First-principles data

Formula, Symmetry, Case, Method, Remark, Result
orthorhombic Al4LuNi, "Cmcm, no. 63", -, r2SCAN, -, formation energy -0.6 eV/atom
LiSb3O8, C2/m, -, r2SCAN, -, density 5.283 g/cm³; mean distance to the nearest neighbour 1.897 Å; lattice constant a 8.682 Å; lattice constant b 5.620 Å; lattice constant c 6.451 Å; β of the conventional cell 92.60 °
Zr4TiZn, Cmmm, -, MACE-MPA-0 (machine-learned potential), -, bulk modulus 93 GPa
orthorhombic B7Tb3W, "Cmcm, no. 63", hole-type charge carriers, r2SCAN+SOC, "The undoped crystal's own electrons and holes change the coefficient by 10 μV/K or more up to 10²¹ per cm³ at 300 K, up to 10²¹ at 600 K and up to 10²¹ at 900 K, and the second set's often at heavier doping and lower temperature too. Those values, of which some even have their sign reversed, hang on the overlap, and on giving electrons and holes the same relaxation time. r2SCAN can close a real gap. In the DFT code and without spin-orbit coupling, HSE06 gives these bands no gap", Seebeck coefficient at 300 K (doping 1e+18 per cm³) -14 μV/K; Seebeck coefficient at 300 K (doping 1e+19 per cm³) -13 μV/K; Seebeck coefficient at 300 K (doping 1e+20 per cm³) -5 μV/K; Seebeck coefficient at 300 K (doping 1e+21 per cm³) 54 μV/K